Q: What does r²SCAN give for cubic titanium gallium nitride Ti3Ga2N [P4_132]?
A: The lattice constant a is 6.835 Å.

Task: estimate the GGA-PBEsol result for orthorhombic intermetallic Fe2CoPt2Ni3 [Pmmm] (-2.25% [100] uniaxial strain).
Answer: lattice constant a 3.521 Å, lattice constant b 3.692 Å, lattice constant c 7.299 Å, density 12.90 g/cm³, mean distance to the nearest neighbour 2.533 Å and shortest distance from Pt to its first shell of neighbours 2.534 Å